r2SCAN gives Hf<sub>2</sub>AlSi<sub>3</sub> [Amm2] a shear modulus of 98.5 GPa, a Young's modulus of 237 GPa, a Poisson ratio of 0.20, a density of 7.86 g/cm³, a hydrostatic bulk modulus of 130 GPa and a universal anisotropy index of 0.41.

r2SCAN gives SrCoOSe [P63mc] (at 600 K) a frequency below which heat is carried in 100 nm grains (50%) of 76 cm-1 and a frequency below which heat is carried in 100 nm grains (90%) of 146 cm-1.

r2SCAN+U predicts that PbVF<sub>5</sub> [I4/m] has a volume of 14.3 Å³ per atom.

r2SCAN predicts that Mg<sub>2</sub>Pt<sub>3</sub>Al<sub>2</sub> [R-3m] has a states at the Fermi level per eV per atom of its element (Pt 5d) of 0.12 and a states at the Fermi level per eV per atom of its element (Al 3p) of 0.28.